Calculated properties

P42/nmc HfO2(101) on Cc Ga2S3(010); r2SCAN+rVV10; shortest film–substrate distance: 1.85 Å
tetragonal Ti5Te4(110) on top of orthorhombic MgGeN2(010); r2SCAN+rVV10; shortest film–substrate distance: 1.87 Å; dipole potential step across the interface: -0.218 eV
rhombohedral PdCoO2(0001) on top of monoclinic Cu2GeS3(010); r2SCAN+rVV10; shortest film–substrate distance: 2.24 Å; dipole potential step across the interface: -0.53 eV
Pm-3m Cu3Au(100) on Pna21 CdP2(100); r2SCAN+rVV10; shortest film–substrate distance: 2.31 Å; dipole potential step across the interface: 0.704 eV
Im-3m Na(110) on P42/mnm MgF2(110); r2SCAN+rVV10; shortest film–substrate distance: 2.43 Å; dipole potential step across the interface: -0.39 eV
P-43m Cu3NbS4(110) on F-43m GaAs(110); r2SCAN+rVV10; shortest film–substrate distance: 2.30 Å
monoclinic ZrTe3(001) on top of trigonal Nd2O2Se(01-11); r2SCAN+rVV10; shortest film–substrate distance: 3.43 Å; dipole potential step across the interface: -0.10 eV
α-Al(111) on top of orthorhombic BeSiN2(010); r2SCAN+rVV10; shortest film–substrate distance: 1.92 Å; dipole potential step across the interface: 0.211 eV
orthorhombic AlInN2(010) [wurtzite (10-10)] on top of trigonal SiO2(10-10); r2SCAN+rVV10; shortest film–substrate distance: 1.76 Å
body-centered cubic Nb(110) on top of columbite-type MgNb2O6(100); r2SCAN+rVV10; shortest film–substrate distance: 1.96 Å; dipole potential step across the interface: 2.35 eV
face-centered cubic Au(111) on top of orthorhombic RuP2(001); r2SCAN+rVV10; shortest film–substrate distance: 2.41 Å; dipole potential step across the interface: 0.186 eV
P-3m1 NiTe2(0001) on P212121 GeF2(101); r2SCAN+rVV10; shortest film–substrate distance: 3.25 Å; dipole potential step across the interface: -0.03 eV
Fm-3m Cu(110) on Ama2 Sr2SnS4(010); r2SCAN+rVV10; shortest film–substrate distance: 2.25 Å; dipole potential step across the interface: 1.77 eV
fcc Cu(111) on top of cubic ScN(100), fit 2; r2SCAN+rVV10; shortest film–substrate distance: 2.07 Å; dipole potential step across the interface: 1.57 eV
I-42d SiO2(100) on Fm-3m TmN(100), fit 2; r2SCAN+rVV10; shortest film–substrate distance: 1.71 Å
P6/mmm SrPd5(10-10) on P-4m2 InGaP2(001) [zincblende (100)]; r2SCAN+rVV10; shortest film–substrate distance: 2.24 Å; dipole potential step across the interface: 1.17 eV
cubic LaMg(110) on top of tetragonal Bi2O2Te(103); r2SCAN+rVV10; shortest film–substrate distance: 2.00 Å
CrSi2-type NbGe2(10-11) on top of hexagonal BeO(10-10); r2SCAN+rVV10; shortest film–substrate distance: 2.18 Å; dipole potential step across the interface: 0.66 eV
hexagonal C(0001) on top of hexagonal WS2(0001); r2SCAN+rVV10; shortest film–substrate distance: 3.39 Å; dipole potential step across the interface: -0.26 eV
Fm-3m Au(111) on Pbcm PbO(100); r2SCAN+rVV10; shortest film–substrate distance: 2.91 Å; dipole potential step across the interface: 1.33 eV
face-centered cubic Pt(110) on top of monoclinic In2Ge2O7(110); r2SCAN+rVV10; shortest film–substrate distance: 2.10 Å; dipole potential step across the interface: -0.159 eV
Fm-3m LaSe(100) on R-3m RbLuSe2(0001); r2SCAN+rVV10; shortest film–substrate distance: 3.52 Å; dipole potential step across the interface: 0.84 eV
rhombohedral Zr3O(0001) on top of trigonal Se(10-10); r2SCAN+rVV10; shortest film–substrate distance: 2.59 Å; dipole potential step across the interface: -0.55 eV
tetragonal NbP(001) on top of tetragonal BaTiO3(110); r2SCAN+rVV10; shortest film–substrate distance: 1.95 Å